Sillén-type BaBiO2Br (No. 63) by r2SCAN => net magnetic moment per formula unit 0.00 μB
trigonal AlHTe (No. 156) by r2SCAN+rVV10 => total spin moment per formula unit 0.00 μB
gamma′-Co3Al by r2SCAN => total magnetic moment per formula unit 4.57 μB
hexagonal LaAgMgSe3 (No. 194) by r2SCAN+rVV10 => net magnetic moment 0.00 μB per formula unit
cubic K2SiF6 (No. 225) by r2SCAN => total spin moment per formula unit 0.00 μB
tetragonal Ti3PtAu2 (No. 123) by r2SCAN (remark: another spin order may be lower) => magnetic moment 2.90 μB per formula unit
cubic MgW3N4 (No. 221) by r2SCAN => magnetic moment 0.00 μB/formula unit
orthorhombic CrCoBr4 (No. 65) by PBEsol (remark: another spin order may be lower) => net magnetic moment 1.00 μB per formula unit
Na4Sc3NpS8 (R-3m) by r2SCAN => magnetic moment 0.00 μB per formula unit
cubic K3SbS4 (No. 217) by r2SCAN+rVV10 => total magnetic moment 0.00 μB/formula unit
rhombohedral TlFeF6 (No. 148) by HSE06 (remark: other calculations of this phase find no net moment) => magnetic moment per formula unit 5.00 μB
monoclinic Na2YNpSe4 (No. 10) by r2SCAN+rVV10 => net moment per formula unit 0.00 μB
tetragonal AgPdIn2Te4 (No. 121) by r2SCAN+rVV10 => net moment 0.00 μB/formula unit
monoclinic Ir5Si4 (No. 10) by r2SCAN => net moment 0.00 μB per formula unit
hexagonal Sc2MoFe3 (No. 194) by r2SCAN => net moment 0.00 μB/formula unit
orthorhombic CoCu5 (No. 65) by vdW-DF2 (remark: another spin order may be lower) => magnetic moment per formula unit 1.28 μB
α-GeSe by r2SCAN+rVV10 => magnetic moment 0.00 μB per formula unit
tetragonal UNi8 (No. 139) by r2SCAN => magnetic moment per formula unit 0.00 μB
MnPtPdNi (Pmmm) by vdW-DF2 => total spin moment 4.68 μB per formula unit
trigonal CdCoS2 (No. 156) by r2SCAN => magnetic moment per formula unit 0.00 μB
orthorhombic Cs2Ta4O11 (No. 44) by r2SCAN => total magnetic moment per formula unit 0.00 μB
Rh7Ni5 (Pmm2) by N12 (remark: another spin order may be lower) => total magnetic moment 3.35 μB per formula unit
rhombohedral GdBiTe3 (No. 160) by r2SCAN+rVV10 => total spin moment 0.00 μB per formula unit
orthorhombic CrMn (No. 74) by r2SCAN => magnetic moment per formula unit 0.00 μB